Calculated properties

When orthorhombic FeCoB2 (No. 38) is calculated with PBEsol+DMFT, the coefficient of the T-linear term in the electronic heat capacity is 8.728 mJ/(mol K²).
We ran r2SCAN+rVV10 on monoclinic Fr4BiBr (No. 15) and found that its energy above the convex hull is 46 meV/atom, its DOS at the Fermi level is 0.03 per eV per atom, its γ_bare is 0.42 mJ/(mol K²), its theoretical density is 5.94 g/cm^3 and its ΔEf with SOC is -0.942 eV/atom.
We ran PBEsol+DMFT on tetragonal LaCo2Ge2 (No. 139) and found that its coefficient of the T-linear term in the electronic heat capacity is 12.540 mJ/(mol K²).
When Chevrel-phase BaMo6S8 is calculated with DFT (r2SCAN), the energy above the convex hull is 0.0 meV/atom, the cohesion energy is 5.03 eV/atom, the DOS at the Fermi level is 0.22 per eV per atom, the γ_bare is 8.0 mJ/(mol K²) and the theoretical density is 5.34 g/cm^3.
We ran r2SCAN+rVV10 on monoclinic AuMo6Te6 (No. 5) and found that its energy above the convex hull is 20 meV/atom, its cohesion energy is 4.43 eV/atom, its DOS at the Fermi level is 0.35 per eV per atom, its γ_bare is 10.8 mJ/(mol K²), its theoretical density is 7.82 g/cm^3 and its ΔEf with SOC is -0.206 eV/atom.
When triclinic Ta4As3P5 (No. 1) is calculated with DFT (PBEsol), the directionally averaged linear coefficient of thermal expansion (CTE) at 300 K is 5.708 ppm/°C, the Grüneisen constant γ at 300 K is 1.239, the CP(T = 300 K) is 268.3 J/(mol K) and the S(298.15 K) is 306.1 J/(mol K).
We ran DFT (r2SCAN) on W3Ti (Pm-3n) and found that its min. optical phonon freq. at Γ (imag. as negative) is 88.22 cm-1, its directionally averaged linear coefficient of thermal expansion (CTE) at 300 K is 5.321 ppm/°C, its Grüneisen constant γ at 300 K is 1.657, its CP(T = 300 K) is 97.04 J/(mol K) and its S(298.15 K) is 134.84 J/(mol K).
When hexagonal HfCoP (No. 187) is calculated with PBEsol+DMFT, the coefficient of the T-linear term in the electronic heat capacity is 4.596 mJ/(mol K²).
When Fe2ZrGa (Pmma) is calculated with DFT (r2SCAN), the energy above the convex hull is 107 meV/atom, the cohesion energy is 4.72 eV/atom, the DOS at the Fermi level is 0.57 per eV per atom, the γ_bare is 5.36 mJ/(mol K²) and the theoretical density is 7.43 g/cm^3.
When Sc4CuS2 (Cmcm) is calculated with DFT (r2SCAN), the energy above the convex hull is 14 meV/atom, the cohesion energy is 4.99 eV/atom, the DOS at the Fermi level is 0.43 per eV per atom, the γ_bare is 7.14 mJ/(mol K²) and the theoretical density is 3.81 g/cm^3.
When NiAl (Pm-3m) is measured, the heat capacity is 10.984 cal/(mol K) (298 K). When B2 NiAl (Pm-3m) is calculated with r2SCAN, quasi-harmonic to first order, at constant pressure, with the electrons' part, if any, the CP (r²SCAN, T = 300 K) is 45.8 J/(mol K).
When La3ScAg4 (P4/mmm) is calculated with DFT (r2SCAN), the energy above the convex hull is 30 meV/atom, the cohesion energy is 3.65 eV/atom, the DOS at the Fermi level is 0.87 per eV per atom, the γ_bare is 16.40 mJ/(mol K²) and the theoretical density is 7.26 g/cm^3.